formula  symmetry  method  remark  result
tetragonal Mn4Al6WO16  I-4  PBE+U  -  conventional cell volume 774.4 Å³; number of formula units Z 2
hexagonal PdNiBi  P-62m  MACE-MPA-0 (machine-learned potential)  -  conventional cell volume (9 atoms) 163.9 Å³
Ag2SnGeSe4  I222  r²SCAN+rVV10  -  unit-cell volume 392.6 Å³; number of formula units Z 2; volume per atom 24.54 Å³
Ru7B3  P63mc  DFT-PBEsol  -  cell volume V (20 atoms) 223.6 Å³
trigonal In5GaN6  P3m1  GFN1-xTB (tight binding)  -  unit cell volume (Z = 1) 198.6 Å³; volume per atom 16.55 Å³
MnP-type IrSi  Pnma  PET-OMAD-S (machine-learned potential)  -  unit-cell volume 111.8 Å³; number of formula units Z 4
rhombohedral La4Zn2Al  R-3m  DFT-r2SCAN  -  unit cell volume (hexagonal axes) 607.7 Å³; number of atoms in the cell 21
orthorhombic SmMnCu4Ga  Pnma  DFT-PBE  -  unit cell volume (28 atoms) 435.7 Å³
monoclinic TlBSe3  Cc  r²SCAN+rVV10  -  volume of the conventional unit cell 480.6 Å³; number of atoms in the cell 20
cubic iron  Fm-3m  SCAN  doubtful  volume of the conventional unit cell (4 atoms) 39.23 Å³
rocksalt lanthanum monoselenide  -  DFT-r2SCAN  -  volume of the conventional unit cell (Z = 4) 227.6 Å³
trigonal BaSr2F6  P-3m1  PBE0  -  conventional cell volume (Z = 1) 157.7 Å³
millerite-type nickel selenide  -  r²SCAN+rVV10  -  volume of the conventional unit cell (hexagonal axes) 283.1 Å³; number of atoms in the cell 18
NaZnAlN2  P3m1  r²SCANh  -  unit cell volume 59.20 Å³; number of formula units Z 1
triclinic Al5Ge3  P1  HISS+SOC  doubtful: it relaxed to a cell whose proportions differ from the given one's by over 8%  unit cell volume (Z = 1) 165.5 Å³
monoclinic Nb2MoO6  P2/c  r²SCAN+U  -  volume of the unit cell (18 atoms) 214.7 Å³
GePb4C5  R3m  rev-vdW-DF2  -  unit cell volume (hexagonal axes, 30 atoms) 505.9 Å³
hcp cadmium  P63/mmc  DFT-HSE06  -  unit cell volume (2 atoms) 44.17 Å³
monoclinic RuAsS  P21  DFT-PBEsol  -  volume of the conventional unit cell (Z = 4) 191.2 Å³; volume per atom 15.94 Å³
hexagonal PdAgO2  P63/mmc  DFT-HSE06  -  conventional cell volume 108.1 Å³; number of atoms in the cell 8; volume per atom 13.51 Å³
orthorhombic germanium telluride  Cmcm  r²SCAN+rVV10  -  cell volume V 221.0 Å³; number of formula units Z 4; volume per atom 27.62 Å³
bcc chromium  -  SevenNet-0 (machine-learned potential)  -  volume of the conventional unit cell (2 atoms) 23.26 Å³
hexagonal PtAg  P-6m2  AM05  -  conventional cell volume (2 atoms) 31.33 Å³; volume per atom 15.67 Å³
monoclinic Hf3Zr2Ni2  C2/c  DFT-r2SCAN  -  unit-cell volume (Z = 4) 546.8 Å³; volume per atom 19.53 Å³
cubic strontium hydride  Fm-3m  MS2  -  unit cell volume (12 atoms) 201.2 Å³
Ba4CoTaO8  Cmmm  r²SCAN+U  -  cell volume V (Z = 2) 443.5 Å³; volume per atom 15.84 Å³
tetragonal Pb2ZrNbO6  P4/mmm  SevenNet-0 (machine-learned potential)  -  cell volume (Z = 1) 144.4 Å³; volume per atom 14.44 Å³
AlBNSb  Pmm2  DFT-PBE  -  volume of the unit cell 59.97 Å³; number of atoms in the cell 4; volume per atom 14.99 Å³
hexagonal Ti3C2As  P63/mmc  DFT-HSE06  -  unit cell volume 143.7 Å³; number of atoms in the cell 12
rhombohedral Ca2BN2H  R-3m  PET-MAD-S 1.6 (machine-learned potential)  -  volume of the conventional unit cell (hexagonal axes) 280.5 Å³; number of formula units Z 3
tetragonal Eu2NdMn6Si6  I4/mmm  PBE+U  -  unit cell volume (Z = 2) 505.8 Å³; volume per atom 16.86 Å³
tetragonal RuCo2AlC  P4/mmm  DFT (LDA)  doubtful  cell volume V 53.14 Å³; number of atoms in the cell 5; volume per atom 10.63 Å³